monoclinic In8Ga2Sn in #12 | r²SCAN | principal component of the electric field gradient at the gallium site: 2.72 ×10²¹ V/m² | asymmetry parameter of the electric field gradient at Ga: 0.32 | size of the Ga NMR quadrupolar coupling CQ: 11.2 MHz | frequency of the uppermost Ga NQR line: 5.72 MHz | principal component of the electric field gradient at the tin site: -6.26 ×10²¹ V/m² | asymmetry parameter of the electric field gradient at Sn: 0.28
cubic ScNi4Ir in #216 | r²SCAN | principal component of the electric field gradient at the scandium site: 0.00 ×10²¹ V/m² | principal component of the electric field gradient at the nickel site: 1.29 ×10²¹ V/m² | asymmetry parameter of the electric field gradient at Ni: 0.00 | size of the Ni NMR quadrupolar coupling CQ: 5.04 MHz | frequency of the uppermost Ni NQR line: 2.52 MHz | principal component of the electric field gradient at the iridium site: 0.00 ×10²¹ V/m²
trigonal Ba3ScRu2O9 in #164 | r²SCAN | principal component of the electric field gradient at the scandium site: -0.11 ×10²¹ V/m² | asymmetry parameter of the electric field gradient at Sc: 0.00 | size of the Sc NMR quadrupolar coupling CQ: 0.607 MHz | frequency of the uppermost Sc NQR line: 0.130 MHz
Nb6VPd in I4/mmm | r²SCAN | principal component of the electric field gradient at the vanadium site: -6.45 ×10²¹ V/m² | asymmetry parameter of the electric field gradient at V: 0.04 | size of the V NMR quadrupolar coupling CQ: 8.11 MHz | frequency of the uppermost V NQR line: 1.74 MHz | principal component of the electric field gradient at the palladium site: -1.49 ×10²¹ V/m² | asymmetry parameter of the electric field gradient at Pd: 0.04
monoclinic C14H11NO3 in #4 | r2SCAN+rVV10 | principal component of the electric field gradient at the nitrogen site: -3.14 ×10²¹ V/m² | asymmetry parameter of the electric field gradient at N: 0.06 | size of the N NMR quadrupolar coupling CQ: 1.55 MHz | frequency of the uppermost N NQR line: 1.19 MHz
monoclinic Ba4PtSBr2 in #10 | r2SCAN+rVV10 | principal component of the electric field gradient at the sulfur site: 1.19 ×10²¹ V/m² | asymmetry parameter of the electric field gradient at S: 0.27 | size of the S NMR quadrupolar coupling CQ: 2.00 MHz | frequency of the uppermost S NQR line: 1.01 MHz
monoclinic WFe3Ir4 in #12 | r²SCAN | principal component of the electric field gradient at the tungsten site: -2.24 ×10²¹ V/m²
YMgCu2Ga2 in P-3m1 | r²SCAN | principal component of the electric field gradient at the yttrium site: -2.76 ×10²¹ V/m² | asymmetry parameter of the electric field gradient at Y: 0.00 | principal component of the electric field gradient at the magnesium site: 0.01 ×10²¹ V/m² | principal component of the electric field gradient at the copper site: 1.80 ×10²¹ V/m² | asymmetry parameter of the electric field gradient at Cu: 0.00 | size of the Cu NMR quadrupolar coupling CQ: 9.57 MHz
orthorhombic V2PdPt in #65 | r²SCAN | principal component of the electric field gradient at the vanadium site: 2.75 ×10²¹ V/m² | asymmetry parameter of the electric field gradient at V: 0.14 | size of the V NMR quadrupolar coupling CQ: 3.45 MHz | frequency of the uppermost V NQR line: 0.739 MHz | principal component of the electric field gradient at the palladium site: -2.55 ×10²¹ V/m² | asymmetry parameter of the electric field gradient at Pd: 0.53
monoclinic Cs2Na2P2Se6 in #12 | r2SCAN+rVV10 | principal component of the electric field gradient at the cesium site: 8.61 ×10²¹ V/m² | asymmetry parameter of the electric field gradient at Cs: 0.28 | size of the Cs NMR quadrupolar coupling CQ: 0.714 MHz | frequency of the uppermost Cs NQR line: 0.152 MHz | principal component of the electric field gradient at the sodium site: -1.58 ×10²¹ V/m² | asymmetry parameter of the electric field gradient at Na: 0.89
tetragonal NbSiO4 in #141 | r²SCAN | principal component of the electric field gradient at the oxygen site: -6.03 ×10²¹ V/m² | asymmetry parameter of the electric field gradient at O: 0.41 | size of the O NMR quadrupolar coupling CQ: 3.73 MHz | frequency of the uppermost O NQR line: 1.09 MHz
monoclinic NpH2Br8 in #12 | r2SCAN+rVV10 | principal component of the electric field gradient at the hydrogen site: 1.98 ×10²¹ V/m² | asymmetry parameter of the electric field gradient at H: 0.01 | size of the H NMR quadrupolar coupling CQ: 0.137 MHz | frequency of the uppermost H NQR line: 0.103 MHz
tetragonal Tl2CdZnF6 in #123 | r²SCAN | principal component of the electric field gradient at the thallium site: -0.54 ×10²¹ V/m² | asymmetry parameter of the electric field gradient at Tl: 0.00 | principal component of the electric field gradient at the cadmium site: 8.19 ×10²¹ V/m² | asymmetry parameter of the electric field gradient at Cd: 0.00 | principal component of the electric field gradient at the zinc site: -6.06 ×10²¹ V/m² | asymmetry parameter of the electric field gradient at Zn: 0.00
orthorhombic Y2HfO5 in #63 | r²SCAN | principal component of the electric field gradient at the yttrium site: 6.11 ×10²¹ V/m² | asymmetry parameter of the electric field gradient at Y: 0.45 | principal component of the electric field gradient at the hafnium site: 20.4 ×10²¹ V/m² | asymmetry parameter of the electric field gradient at Hf: 0.99 | size of the Hf NMR quadrupolar coupling CQ: 1666 MHz | frequency of the uppermost Hf NQR line: 319 MHz
orthorhombic Sc2P in #62 | r²SCAN | principal component of the electric field gradient at the phosphorus site: 2.51 ×10²¹ V/m² | asymmetry parameter of the electric field gradient at P: 0.43
trigonal CaPt6B4 in #164 | r²SCAN | principal component of the electric field gradient at the calcium site: 2.60 ×10²¹ V/m² | asymmetry parameter of the electric field gradient at Ca: 0.00 | size of the Ca NMR quadrupolar coupling CQ: 2.57 MHz | frequency of the uppermost Ca NQR line: 0.551 MHz
orthorhombic BaAu2Te2 in #62 | r2SCAN+rVV10 | principal component of the electric field gradient at the barium site: 3.69 ×10²¹ V/m² | asymmetry parameter of the electric field gradient at Ba: 0.67 | size of the Ba NMR quadrupolar coupling CQ: 21.1 MHz | frequency of the uppermost Ba NQR line: 11.3 MHz
BiCuTe2 in Pnma | r2SCAN+rVV10 | principal component of the electric field gradient at the bismuth site: -26.3 ×10²¹ V/m² | asymmetry parameter of the electric field gradient at Bi: 0.33 | size of the Bi NMR quadrupolar coupling CQ: 268 MHz | frequency of the uppermost Bi NQR line: 44.3 MHz | principal component of the electric field gradient at the copper site: -0.52 ×10²¹ V/m² | asymmetry parameter of the electric field gradient at Cu: 0.49
rhombohedral BaPdCu2 in #160 | r²SCAN | principal component of the electric field gradient at the barium site: -15.0 ×10²¹ V/m² | asymmetry parameter of the electric field gradient at Ba: 0.00 | size of the Ba NMR quadrupolar coupling CQ: 85.5 MHz | frequency of the uppermost Ba NQR line: 42.7 MHz | principal component of the electric field gradient at the palladium site: 11.3 ×10²¹ V/m² | asymmetry parameter of the electric field gradient at Pd: 0.00
orthorhombic VFe5Pt6 in #65 | r²SCAN | principal component of the electric field gradient at the vanadium site: -1.09 ×10²¹ V/m² | asymmetry parameter of the electric field gradient at V: 0.40 | size of the V NMR quadrupolar coupling CQ: 1.37 MHz | frequency of the uppermost V NQR line: 0.288 MHz
triclinic C24H14F12N4O8Rh2 in #2 | r2SCAN+rVV10 | principal component of the electric field gradient at the rhodium site: -13.4 ×10²¹ V/m² | asymmetry parameter of the electric field gradient at Rh: 0.35
monoclinic Tl2PbNpI8 in #10 | r2SCAN+U | principal component of the electric field gradient at the thallium site: 12.2 ×10²¹ V/m² | asymmetry parameter of the electric field gradient at Tl: 0.20 | principal component of the electric field gradient at the lead site: -18.3 ×10²¹ V/m² | asymmetry parameter of the electric field gradient at Pb: 0.24
orthorhombic Zr3TaN2 in #63 | r²SCAN | principal component of the electric field gradient at the tantalum site: 20.4 ×10²¹ V/m² | asymmetry parameter of the electric field gradient at Ta: 0.79 | size of the Ta NMR quadrupolar coupling CQ: 1562 MHz | frequency of the uppermost Ta NQR line: 312 MHz
BaSnTeO6 in P-31c | r²SCAN | principal component of the electric field gradient at the tellurium site: 2.09 ×10²¹ V/m² | asymmetry parameter of the electric field gradient at Te: 0.00 | principal component of the electric field gradient at the oxygen site: 10.3 ×10²¹ V/m² | asymmetry parameter of the electric field gradient at O: 0.67 | size of the O NMR quadrupolar coupling CQ: 6.36 MHz | frequency of the uppermost O NQR line: 1.78 MHz